First-principles data

* Ra<sub>2</sub>WO<sub>5</sub> (Pnma), (001) slab: band alignment in G0W0 (on r2SCAN's bands) IP (G0W0, most stable surface) 4.88 eV, E<sub>vac</sub> − E<sub>CBM</sub> (G0W0, most stable face) 0.26 eV